Calculations on Pt (R-3m, no. 166) with DFT (PBEsol) yield a crystal density of 21.46 g cm⁻³, a nearest-neighbor distance averaged over all atoms of 2.741 Å, an a of 2.741 Å, a lattice parameter c of 20.89 Å and a shortest Pt–X distance (X any atom) of 2.741 Å. In experiments on Pt (cubic, Fm-3m), the density is 21450 kg/m³ (293 K). Calculations on ordered Hf0.5Ti2.5Mn2 (P4/mmm, no. 123) with DFT (r2SCAN) yield a crystal density of 7.09 g cm⁻³.